Calculated properties

When Mn2FeGe (F-43m) is calculated with DFT-r2SCAN, the density is 7.68 g/cm³, the energy above competing phases is 88 meV/atom, the cohesive energy is 3.80 eV/atom and the states at Fermi level is 0.59 per eV per atom.
We ran DFT-PBE on MnP-type VS and found that its density is 5.08 g/cm³, its energy above competing phases is 64 meV/atom, its cohesive energy is 5.13 eV/atom and its states at Fermi level is 0.97 per eV per atom. Experimentally, VS (phase not stated) has a density of 4.89 g/cm³ (specific gravity).